Calculated properties

r²SCAN gives Ge₂N₃Na [Imm2] a volume of the conventional unit cell (Z = 2) of 146.5 Å³ and a volume per atom of 12.21 Å³.
PBEsol gives LaSi₂Zn₃ [P6/mmm] a unit-cell volume (Z = 1) of 105.8 Å³.
PBEsol predicts that Cd₅S₄Te₂Zn [P1] has a conventional cell volume (12 atoms) of 317.4 Å³ and a volume per atom of 26.45 Å³.
MACE-MPA-0 (machine-learned potential) gives Cd₃MgTe₆Zn₂ [Cm] a conventional cell volume (Z = 2) of 818.3 Å³.
vdW-DF-C09 gives AsSSbTe₂ [Cm] a cell volume of 543.9 Å³, a number of atoms in the cell of 20 and a volume per atom of 27.19 Å³.
r²SCAN gives Cs₁₁Lu₅O₄₉W₁₂ [R3m] a volume of the unit cell (hexagonal axes) of 4669 Å³ and a number of atoms in the cell of 231.
SevenNet-0 (machine-learned potential) predicts that Ga₃InO₆ [R3] has a conventional cell volume (hexagonal axes) of 323.8 Å³, a number of formula units Z of 3 and a volume per atom of 10.79 Å³.
r2SCAN+D3(BJ) gives ZrTiVS6 [Cm] a volume of the unit cell of 359.1 Å³, a number of formula units Z of 2 and a volume per atom of 19.95 Å³.
PET-OMat-S (machine-learned potential) predicts that Nb₂Ta₆Zr [P3̄m1] has a cell volume of 168.8 Å³ and a number of atoms in the cell of 9.
r²SCAN predicts that cubic lead hafnate has a volume of the conventional unit cell of 69.83 Å³, a number of atoms in the cell of 5 and a volume per atom of 13.97 Å³.
r²SCAN gives Al2Cr3O12 [Pbcn] a unit-cell volume of 919.4 Å³, a number of atoms in the cell of 68 and a volume per atom of 13.52 Å³.
r²SCAN gives LaNi3Cu2 [P6/mmm] a unit cell volume (Z = 1) of 86.67 Å³.
N12 predicts that AsAuCuK₄P [Cm] has a unit cell volume of 438.6 Å³ and a number of formula units Z of 2.
r2SCAN+U predicts that AuCrO₄ [P1̄] has a unit-cell volume of 137.5 Å³ and a number of atoms in the cell of 12.
r2SCAN+U gives Mo₂O₆W [P321] a cell volume of 320.2 Å³, a number of formula units Z of 3 and a volume per atom of 11.86 Å³.
HISS predicts that C₃Mo₂Zr₂ [R3̄m] has a unit cell volume (hexagonal axes, Z = 3) of 260.4 Å³.